First-principles data

BeGeAsP (I212121) by HSE06 hybrid DFT => calculated least direct gap 1.76 eV, calculated band gap with spin-orbit coupling 1.33 eV
C6H6N4NiS2 (P212121, no. 19) by HSE06 hybrid DFT => calculated least direct gap 3.92 eV